At the r²SCAN level, Mn2Ga5 (P4/mbm) shows a Mn-projected ⟨ω_ph⟩ of 190 cm^-1 and a Ga-projected ⟨ω_ph⟩ of 149 cm^-1.
According to r2SCAN+rVV10, CuZn(OH)3Cl (P21/m) has a Cu-projected ⟨ω_ph⟩ of 202 cm^-1, a Zn-projected ⟨ω_ph⟩ of 163 cm^-1, an O-projected ⟨ω_ph⟩ of 453 cm^-1, a H-projected ⟨ω_ph⟩ of 1655 cm^-1 and a Cl-projected ⟨ω_ph⟩ of 142 cm^-1.
According to r²SCAN, CoPt3 (Pm-3m) has a Co-projected ⟨ω_ph⟩ of 173 cm^-1 and a Pt-projected ⟨ω_ph⟩ of 124 cm^-1.
According to r2SCAN+U, BaV3O8 (P21/m) has a Ba-projected ⟨ω_ph⟩ of 76 cm^-1, a V-projected ⟨ω_ph⟩ of 386 cm^-1 and an O-projected ⟨ω_ph⟩ of 422 cm^-1.
At the r²SCAN level, gamma-NaAlO2 shows a Na-projected ⟨ω_ph⟩ of 200 cm^-1, an Al-projected ⟨ω_ph⟩ of 488 cm^-1 and an O-projected ⟨ω_ph⟩ of 470 cm^-1.
According to r2SCAN+U+rVV10, RbCoCl3 (P63/mmc) has a Rb-projected ⟨ω_ph⟩ of 60 cm^-1, a Co-projected ⟨ω_ph⟩ of 161 cm^-1 and a Cl-projected ⟨ω_ph⟩ of 165 cm^-1.
At the r2SCAN+rVV10 level, CrPSe3S (C2/m) shows a Cr-projected ⟨ω_ph⟩ of 227 cm^-1, a P-projected ⟨ω_ph⟩ of 371 cm^-1, a Se-projected ⟨ω_ph⟩ of 144 cm^-1 and a S-projected ⟨ω_ph⟩ of 268 cm^-1.
At the r²SCAN level, Ti4Cu2O (Fd-3m) shows a Ti-projected ⟨ω_ph⟩ of 235 cm^-1, a Cu-projected ⟨ω_ph⟩ of 175 cm^-1 and an O-projected ⟨ω_ph⟩ of 426 cm^-1.
According to r2SCAN+U, MnPdTeO6 (P-31c) has a Mn-projected ⟨ω_ph⟩ of 171 cm^-1, a Pd-projected ⟨ω_ph⟩ of 274 cm^-1, a Te-projected ⟨ω_ph⟩ of 247 cm^-1 and an O-projected ⟨ω_ph⟩ of 470 cm^-1.
At the r2SCAN+rVV10 level, Ga4BiAs3 (Amm2) shows a Ga-projected ⟨ω_ph⟩ of 169 cm^-1, a Bi-projected ⟨ω_ph⟩ of 99 cm^-1 and an As-projected ⟨ω_ph⟩ of 176 cm^-1.
According to r²SCAN, half-Heusler MgCuSb has a Mg-projected ⟨ω_ph⟩ of 208 cm^-1, a Cu-projected ⟨ω_ph⟩ of 144 cm^-1 and a Sb-projected ⟨ω_ph⟩ of 124 cm^-1.
At the r²SCAN level, LaPdP (P63/mmc) shows a La-projected ⟨ω_ph⟩ of 103 cm^-1, a Pd-projected ⟨ω_ph⟩ of 111 cm^-1 and a P-projected ⟨ω_ph⟩ of 236 cm^-1.
At the r²SCAN level, ScNbO4 (Pnc2) shows a Sc-projected ⟨ω_ph⟩ of 268 cm^-1, a Nb-projected ⟨ω_ph⟩ of 252 cm^-1 and an O-projected ⟨ω_ph⟩ of 440 cm^-1.
At the r2SCAN+U+rVV10 level, VOBr (Pmmn) shows a V-projected ⟨ω_ph⟩ of 270 cm^-1, an O-projected ⟨ω_ph⟩ of 446 cm^-1 and a Br-projected ⟨ω_ph⟩ of 122 cm^-1.
At the r²SCAN level, Sr3CaO4 (Cmmm) shows a Sr-projected ⟨ω_ph⟩ of 151 cm^-1, a Ca-projected ⟨ω_ph⟩ of 202 cm^-1 and an O-projected ⟨ω_ph⟩ of 308 cm^-1.
At the r2SCAN+rVV10 level, Ge2S5 (P-1) shows a Ge-projected ⟨ω_ph⟩ of 206 cm^-1 and a S-projected ⟨ω_ph⟩ of 252 cm^-1.
At the r²SCAN level, Hf3Ni4Bi2Sb2 (I-42m) shows a Hf-projected ⟨ω_ph⟩ of 127 cm^-1, a Ni-projected ⟨ω_ph⟩ of 202 cm^-1, a Bi-projected ⟨ω_ph⟩ of 105 cm^-1 and a Sb-projected ⟨ω_ph⟩ of 149 cm^-1.
At the r²SCAN level, Zr2FePtBi2 (I-42d) shows a Zr-projected ⟨ω_ph⟩ of 169 cm^-1, a Fe-projected ⟨ω_ph⟩ of 213 cm^-1, a Pt-projected ⟨ω_ph⟩ of 116 cm^-1 and a Bi-projected ⟨ω_ph⟩ of 111 cm^-1.
At the r2SCAN+U level, NiGa2CrO6 (C2/c) shows a phonon band center of 388 cm^-1, an equivalent Debye temperature for the first phonon frequency moment of 745 K, a width of the largest phonon bandgap of 0 cm^-1, a zero-point energy (ZPE) of 72.2 meV per atom and a heat capacity per unit mass at constant volume and 298 K of 0.531 J g⁻¹ K⁻¹.
According to r²SCAN, Sr3CaMn2O5S2 (I-4m2) has a Sr-projected ⟨ω_ph⟩ of 133 cm^-1, a Ca-projected ⟨ω_ph⟩ of 196 cm^-1, a Mn-projected ⟨ω_ph⟩ of 283 cm^-1, an O-projected ⟨ω_ph⟩ of 382 cm^-1 and a S-projected ⟨ω_ph⟩ of 198 cm^-1.
At the r2SCAN+U level, MgMn5O8 (I-4m2) shows a Mg-projected ⟨ω_ph⟩ of 330 cm^-1, a Mn-projected ⟨ω_ph⟩ of 263 cm^-1 and an O-projected ⟨ω_ph⟩ of 441 cm^-1.
According to r²SCAN, GaPO3S (P1) has a Ga-projected ⟨ω_ph⟩ of 228 cm^-1, a P-projected ⟨ω_ph⟩ of 594 cm^-1, an O-projected ⟨ω_ph⟩ of 518 cm^-1 and a S-projected ⟨ω_ph⟩ of 273 cm^-1.
At the r²SCAN level, MnP-type PdSi (Pnma) shows a Pd-projected ⟨ω_ph⟩ of 139 cm^-1 and a Si-projected ⟨ω_ph⟩ of 277 cm^-1.
At the r²SCAN level, double perovskite K2NaAlH6 shows a K-projected ⟨ω_ph⟩ of 122 cm^-1, a Na-projected ⟨ω_ph⟩ of 174 cm^-1, an Al-projected ⟨ω_ph⟩ of 286 cm^-1 and a H-projected ⟨ω_ph⟩ of 931 cm^-1.